grumiplucite (Bi2HgS4) in C2/m, #12 was studied in r2SCAN and r2SCAN+rVV10, where its static k value equals 44.9.
Within r²SCAN, Cu2 S1 Se3 Sn1 Zn1 in P1, #1 is found to have an electron DOS mass mde of 0.061 mₑ, an effective density of states in the conduction band at 300 K of 3.8e+17 cm⁻³, a spacing of the two lowest CBs of 1.69 eV, a valence-band hole effective mass of 0.71 mₑ, a DOS effective mass m*_DOS (holes) of 1.0 mₑ and a hole effective density of states (Nv) at 300 K of 2.6e+19 cm⁻³.
Mn2NiSn intermetallic in F-43m, #216 was studied in RPA@PBEsol (remark: not the ground state; doubtful: it includes the strain energy of another functional's geometry), where its ΔHf equals 0.01 eV/atom.
Sc2PbSnO6 (scandium lead tin oxide) in R3, #146 (+3% biaxial strain in the (0001) plane, other dimensions held) was studied in r²SCAN, where its calculated bandgap energy equals 2.69 eV.
Within r²SCAN, MgRu2B2 (magnesium ruthenium boride) in P4/mbm, #127 is found to have a reflectance at 450 nm of 40 %, a reflectance at 550 nm of 52 %, a reflectance at 633 nm of 55 % and a reflectance at 650 nm of 56 %.
cubic HfO2 (110) on top of monoclinic Nb2O5 (100) was studied in r2SCAN+rVV10 with HSE06 band edges, where its valence-band offset (HfO2 minus Nb2O5) equals -0.0212 eV and its conduction-band offset (HfO2 minus Nb2O5) equals 1.30 eV.
Within r²SCAN, rock salt SnS in Fm-3m, #225 is found to have a solar absorptance αs (opaque) of 48 %, a visible transmittance T_vis at a film thickness of 10 nm of 14 % and a mean interband ε″ (800–2500 nm) of 15.
Interstitial tin diffusion in HfO2 (hafnium oxide) (monoclinic, charge state +4) was studied in r²SCAN (remark: this method missed its lab check), where its ΔEm for migration in the (-1 0 2) plane equals 2.44 eV.
C11H17ClO3Pd in P-1, #2 was studied in r2SCAN+rVV10, where its effective electron mass at 11° to the c direction equals 3.1 mₑ and its electron mass 12° off the a-axis equals 9.4 mₑ.
A (110)-cut slab of Y2ZnIn intermetallic (about 8 Å thick, with Al for the outermost In) was studied in r²SCAN, where its electronic density of states near the Fermi level (within about 0.2 eV) equals 0.802 states/eV per atom.
Within r2SCAN+rVV10, BaRhGa in P4/nmm is found to have an orbital-resolved DOS at EF for Ba 5d (eV⁻¹ per Ba atom) of 0.22, an orbital-resolved DOS at EF for Rh 4d (eV⁻¹ per Rh atom) of 0.11, an orbital-resolved DOS at EF for Ga 4s (eV⁻¹ per Ga atom) of 0.007 and an orbital-resolved DOS at EF for Ga 4p (eV⁻¹ per Ga atom) of 0.13.
Na3Li5Br8 (sodium lithium bromide) in R-3m, #166 was studied in r2SCAN with spin–orbit coupling, where its valence-band spin splitting equals 0.00 meV, its VB spin-splitting coefficient α equals 0.00 eV Å, its SOC-induced conduction-band spin splitting equals 0.00 meV and its conduction band spin splitting parameter αc equals 0.00 eV Å.
Within r²SCAN, Mn3Ni2Si (manganese nickel silicide) in Fd-3m, #227 is found to have an EFG tensor eigenvalue Vzz for Mn of -4.33 ×10²¹ V/m², an EFG asymmetry parameter η at the Mn site of 0.40, an unsigned quadrupole coupling constant (QCC) of Mn of 34.6 MHz, a position of the highest-frequency peak in the manganese NQR spectrum of 10.1 MHz, an EFG tensor eigenvalue Vzz for Ni of -2.83 ×10²¹ V/m² and an EFG asymmetry parameter η at the Ni site of 0.01.
Within r2SCAN+rVV10, tetragonal MoO2 (101)/orthorhombic AuSn4 (001) is found to have an interfacial work of separation of 0.907 J m⁻² and a shortest film–substrate distance of 2.45 Å.
CoRuSi (cobalt ruthenium silicide) in Pnma, #62 was studied in r²SCAN, where its orbital-resolved DOS at EF for Co 3d (eV⁻¹ per Co atom) equals 0.61, its orbital-resolved DOS at EF for Ru 4d (eV⁻¹ per Ru atom) equals 0.52 and its orbital-resolved DOS at EF for Si 3p (eV⁻¹ per Si atom) equals 0.099.
Mg3Ag5 intermetallic in Cmmm, #65 was studied in r²SCAN, where its mean interband ε″ (800–2500 nm) equals 12.
Within r2SCAN+U, Ni1 O2 Sb1 in C2221, #20 is found to have a first-order pressure coefficient of the electronic gap of -61.7 meV/GPa, a calculated band gap volume deformation potential of 4.47 eV, a calculated hydrostatic deformation potential of the lowest direct gap (dE/d ln V) of 4.19 eV, a log-log slope of magnetic moment versus volume of 0.01 and an inverse volume compressibility of 72.5 GPa.
Within r2SCAN+rVV10, Zn2InF8 (zinc indium fluoride) in P-1, #2 is found to have an E above hull of 111 meV atom⁻¹, a cohesive energy per atom of 3.55 eV/atom and a crystallographic density Dx of 4.76 g/cm3.
Within r2SCAN+rVV10 with HSE06 band edges, P-3m1 La2O3(01-11) on P-1 HfZrO4(001) [baddeleyite (001)] is found to have a valence-band offset (La2O3 minus HfZrO4) of 0.765 eV and a conduction-band offset (La2O3 minus HfZrO4) of 0.671 eV.
Fluorine at the nitrogen position adjacent to indium at the gallium position (F_N–In_Ga) in wurtzite GaN in P63mc, #186 was studied in HSE06, where its magnetic moment (q = +2) equals 0 μB and its magnetic moment (q = 0) equals 0 μB.
Li2SrUTe4 in P2/m was studied in r2SCAN+rVV10, where its splitting between the top valence band and the next same-spin band equals 0.18 eV.
C2 Nb1 S1 Ta2 in P63/mmc, #194 was studied in r²SCAN, where its ΔHf equals -0.72 eV/atom.
Within r2SCAN+rVV10, C14H32Br6P2Se in P-1 is found to have a shear modulus of elasticity of 6.1 GPa, a Young's modulus E of 15.9 GPa, a negative ratio of transverse to axial strain of 0.31, a crystallographic density Dx of 2.24 g/cm3, an inverse volume compressibility of 13.7 GPa and a universal anisotropy index A^U of 2.5.
Cs2Ni3PdF12 (cesium nickel palladium fluoride) in R-3m, #166 was studied in r2SCAN+U, where its E above hull equals 38 meV atom⁻¹ and its crystallographic density Dx equals 4.63 g/cm3.
Within r²SCAN, a neutral Y vacancy in LaY3O6 in Ia-3 (Y-rich) is found to have a ΔEf of 13.30 eV.
Silicon at the aluminum position (Si_Al) (next to 10 Al, 1 Mo and 1 Ta) in TaMoCo3Al7 intermetallic in P1, #1 (1 in 21) was studied in r²SCAN, where its electronic density of states near the Fermi level (within about 0.4 eV) equals 0.664 states/eV per atom.
ScCu14Al intermetallic in Pmm2, #25 was studied in r²SCAN, where its ΔHf equals -0.08 eV/atom.
Within rev-vdW-DF2, Li3CuS2 in Ibam is found to have a ΔHf of -1.11 eV/atom.
Nb on Mo's site in La6MoO12 in R-3 was studied in r2SCAN with HSE06 band edges, where its unpaired-electron count n_unp at a net charge of +1 equals 0.00, its unpaired-electron count n_unp at a net charge of 0 equals 1 and its unpaired-electron count n_unp at a net charge of -1 equals 0.00.
K3Cr11S18 (potassium chromium sulfide) in C2/m, #12 was studied in r²SCAN, where its b-axis hole mass mh,b equals 3.5 mₑ and its hole eff. mass (c direction) equals 29 mₑ.
Nickel at the germanium position (Ni_Ge) in γ-Sr2GeSe4 was studied in r2SCAN+rVV10 with HSE06 band edges, where its luminescence band width at 300 K for capture of an electron by the defect with charge 0 equals 0.38 eV.
Ba2CaZn3F12 in R-3m was studied in r²SCAN, where its ΔHf equals -3.32 eV/atom.